DFT results

Crystal  Space group  Theory  Remark  Result
Li3Ni4O8  C2/m  r2SCAN+U  -  volume of the unit cell (Z = 2) 265.2 Å³
ZrSiC2  P63mc  PBE  -  unit-cell volume 107.9 Å³; number of atoms in the cell 8
NbBAs  P6_3/mmc  PBE  -  cell volume (Z = 2) 81.30 Å³; volume per atom 13.55 Å³
PdGeF8  Imm2  PBE  -  unit cell volume (20 atoms) 255.8 Å³; volume per atom 12.79 Å³
delafossite PdCoO2  R-3m  PET-MAD-S 1.6 (machine-learned potential)  -  unit cell volume (hexagonal axes) 122.9 Å³; number of atoms in the cell 12; volume per atom 10.24 Å³
BaSrHf2O6  Pmm2  PBE  -  volume of the conventional unit cell 145.9 Å³; number of formula units Z 1
Ti2In  I4/mmm  HSE06  -  unit cell volume 109.2 Å³; number of formula units Z 2
Ag8As  I4/mmm  r²SCAN  -  volume of the conventional unit cell (18 atoms) 314.3 Å³
BaCa2MnPHF4  R3m  r²SCAN  -  unit-cell volume (hexagonal axes, Z = 3) 495.9 Å³
Zr3Sb2  R-3m  LDA  -  volume of the conventional unit cell (hexagonal axes, 30 atoms) 706.3 Å³; volume per atom 23.54 Å³
PtFe  Pm-3m  BLYP  not the ground state  volume of the conventional unit cell 30.29 Å³; number of atoms in the cell 2
NbNi4Zn  F-43m  r²SCAN  -  volume of the unit cell (Z = 4) 289.7 Å³
KLaZrNbO6  F-43m  PBEsol  -  volume of the unit cell 536.3 Å³; number of formula units Z 4
ZrBi  P213  PET-OMAD-S (machine-learned potential)  -  unit-cell volume (Z = 4) 190.2 Å³
calcium orthovanadate (Ca3V2O8)  R-3m  r²SCAN  -  cell volume (hexagonal axes, Z = 3) 540.9 Å³
TaBeB  Imma  r²SCAN  -  unit cell volume 119.3 Å³; number of formula units Z 4
KLa5C2Cl10  P2_1/c  r2SCAN+rVV10  -  unit cell volume (72 atoms) 1898 Å³
Ti4PbSb  P-6m2  SevenNet-l3i5 (machine-learned potential)  -  cell volume 112.1 Å³; number of atoms in the cell 6
Mg2CoPd5B2  P4/mbm  r²SCAN  -  unit cell volume (Z = 2) 266.4 Å³
copper peroxide (CuO2)  I4_1/amd  LDA  -  cell volume V 124.3 Å³; number of formula units Z 4
Ta2NbWRu4  P4mm  PET-MAD-S 1.6 (machine-learned potential)  -  unit cell volume (8 atoms) 124.5 Å³
W2SSe3  P-6m2  PET-MAD-S 1.6+D3(BJ) (machine-learned potential)  -  volume of the unit cell 240.1 Å³; number of atoms in the cell 12
Ge3Si3N8  Imm2  PET-MAD-S 1.6 (machine-learned potential)  -  cell volume 252.4 Å³; number of formula units Z 2; volume per atom 9.016 Å³
Ni12AlP3  P4/mmm  HISS  -  unit-cell volume (Z = 1) 163.4 Å³